First-principles data

Calculations on a silicon atom occupying a hafnium lattice site paired with a calcium atom occupying a hafnium lattice site in monoclinic HfO2 (P21/c, no. 14) with r2SCAN meta-GGA (remark: the host may rearrange around Ca_Hf–Si_Hf(+1); a lower state of Ca_Hf–Si_Hf(+1) may be missing; the host may rearrange around Ca_Hf–Si_Hf(0)) yield a transition level above valence band (+1/0) of -0.07 eV.
With r²SCAN with HSE06 band edges, we obtain for a vacancy on the hydrogen sublattice in Cs3B6H12Se4Br (P63mc, no. 186) (site 6c at 0.43 0.57 0.8) a transition level above valence band (+1/0) of 2.13 eV, a transition level below conduction band (+1/0) of 3.49 eV, a transition level above valence band (0/-1) of 4.16 eV and a transition level below conduction band (0/-1) of 1.46 eV.
With r²SCAN with HSE06 band edges, we obtain for a sulfur atom occupying a phosphorus lattice site in barium phosphide BaP8 (P-1, no. 2) (site 2i at 0.1 0.38 0.67) a transition level above valence band (+1/0) of 0.85 eV, a transition level below conduction band (+1/0) of 0.60 eV, a transition level above valence band (0/-1) of 0.90 eV and a transition level below conduction band (0/-1) of 0.55 eV.
Calculations on Mg vacancy in MgCdSe2 (R3m) with HSE06 hybrid DFT (remark: further charges may be stable) yield a transition level above valence band (+2/0) of 0.73 eV, a transition level below conduction band (+2/0) of 1.58 eV, a transition level above valence band (0/-2) of 0.91 eV and a transition level below conduction band (0/-2) of 1.40 eV.
With r²SCAN with HSE06 band edges, we obtain for a vacancy on the oxygen sublattice in Sr8PtSi2O14 (C2, no. 5) (site 4c at 0.04 0.5 0.76) (remark: further charges may be stable) a transition level above valence band (+1/0) of 1.09 eV and a transition level below conduction band (+1/0) of 2.94 eV.
Calculations on interstitial hydrogen in barium bismuth indium selenide Ba2BiInSe5 (Cmc21, no. 36) with r²SCAN+rVV10 with HSE06 band edges yield a transition level above valence band (+1/-1) of 1.39 eV and a transition level below conduction band (+1/-1) of 0.39 eV.
With DD-RSH-CAM, we obtain for P vacancy in AgIn3P2Se2 (P-4m2) (remark: further charges may be stable) a transition level above valence band (+1/-1) of 0.84 eV and a transition level below conduction band (+1/-1) of 0.31 eV.
Calculations on a lithium atom occupying a beryllium lattice site in cadmium beryllium telluride Cd3BeTe4 (P-43m, no. 215) with r²SCAN+rVV10 with HSE06 band edges yield a transition level above valence band (0/-1) of 0.13 eV and a transition level below conduction band (0/-1) of 1.97 eV.
With HSE06 hybrid DFT, we obtain for a sulfur atom occupying a carbon lattice site paired with a phosphorus atom occupying a carbon lattice site in 4H-SiC a transition level above valence band (+3/+2) of 2.16 eV, a transition level below conduction band (+3/+2) of 0.98 eV, a transition level above valence band (+2/+1) of 2.39 eV, a transition level below conduction band (+2/+1) of 0.75 eV, a transition level above valence band (+1/0) of 3.06 eV and a transition level below conduction band (+1/0) of 0.08 eV.
Calculations on interstitial arsenic in hafnon (HfSiO4) with r²SCAN with HSE06 band edges (remark: further charges may be stable) yield a transition level above valence band (+5/+3) of 1.75 eV, a transition level below conduction band (+5/+3) of 5.49 eV, a transition level above valence band (+3/+1) of 3.21 eV, a transition level below conduction band (+3/+1) of 4.03 eV, a transition level above valence band (+1/0) of 4.10 eV and a transition level below conduction band (+1/0) of 3.15 eV.
Calculations on an antimony atom occupying a tellurium lattice site in rubidium telluride Rb2Te3 (Pnma, no. 62) (site 4c at 0.38 0.25 0.17) with r²SCAN+rVV10 with HSE06 band edges yield a transition level above valence band (+1/0) of 0.15 eV, a transition level below conduction band (+1/0) of 1.24 eV, a transition level above valence band (0/-1) of 0.97 eV and a transition level below conduction band (0/-1) of 0.42 eV.
With r²SCAN with HSE06 band edges, we obtain for S on N's site in Ba3ZnON2 (P4/mmm) (remark: further charges may be stable) a transition level above valence band (+1/0) of 1.29 eV and a transition level below conduction band (+1/0) of 0.00 eV.
Calculations on a vacancy on the zinc sublattice paired with an aluminum atom occupying a zinc lattice site in zinc blende ZnTe with HSE06 hybrid DFT yield a transition level above valence band (0/-1) of 0.22 eV and a transition level below conduction band (0/-1) of 2.02 eV.
With HSE06 hybrid DFT, we obtain for a fluorine atom occupying an oxygen lattice site in anti-K2NiF4-type Ca4Sb2O a transition level above valence band (+1/0) of 1.54 eV and a transition level below conduction band (+1/0) of 0.00 eV.
Calculations on a tin atom occupying an arsenic lattice site in SbAsTeSe2 (R3m, no. 160) with DD-RSH-CAM (remark: further charges may be stable) yield a transition level above valence band (+1/-1) of 0.16 eV and a transition level below conduction band (+1/-1) of 0.18 eV.
With HSE06 hybrid DFT, we obtain for interstitial hydrogen in YCuTeS (P21/c, no. 14) (remark: further charges may be stable) a transition level above valence band (+1/-1) of 0.51 eV and a transition level below conduction band (+1/-1) of 0.62 eV.
With r2SCAN meta-GGA, we obtain for interstitial hydrogen in cubic Sc2O3 a transition level above valence band (+1/-1) of 2.97 eV.
With HSE06 hybrid DFT, we obtain for a chlorine atom occupying an oxygen lattice site in InTa(PO4)2(SO4) (Cc, no. 9) (site 4a at 0.44 0.45 0.36) a transition level above valence band (+1/-1) of 4.07 eV and a transition level below conduction band (+1/-1) of 0.97 eV.
With DD-RSH-CAM, we obtain for an indium atom occupying a cadmium lattice site in ordered Cd0.5Zn0.5SiP2 (I-4, no. 82) a transition level above valence band (+1/0) of 2.14 eV and a transition level below conduction band (+1/0) of 0.04 eV.
Calculations on interstitial hydrogen paired with a tungsten atom occupying an indium lattice site in indium gallium zinc oxide InGaZnO4 (P2/m, no. 10) (an ordered alloy) with r2SCAN meta-GGA (remark: at or just beyond a band edge in HSE06) yield a transition level above valence band (+2/+1) of 2.02 eV.
With r²SCAN with HSE06 band edges, we obtain for Mg on Al's site in BeAl2SiN4 (I-42m) (remark: further charges may be stable) a transition level above valence band (0/-1) of 1.34 eV and a transition level below conduction band (0/-1) of 3.35 eV.
With HSE06 hybrid DFT, we obtain for a carbon atom occupying an antimony lattice site in ordered LiBaSb0.5As0.5 (P-6m2, no. 187) a transition level above valence band (+1/0) of 0.30 eV, a transition level below conduction band (+1/0) of 1.04 eV, a transition level above valence band (0/-1) of 0.72 eV and a transition level below conduction band (0/-1) of 0.62 eV.
Calculations on Ge on Zr's site in ZrGe2O6 (C2/c) with DD-RSH-CAM yield a transition level above valence band (+2/+1) of 1.46 eV, a transition level below conduction band (+2/+1) of 6.73 eV, a transition level above valence band (+1/0) of 2.31 eV, a transition level below conduction band (+1/0) of 5.89 eV, a transition level above valence band (0/-2) of 6.47 eV and a transition level below conduction band (0/-2) of 1.73 eV.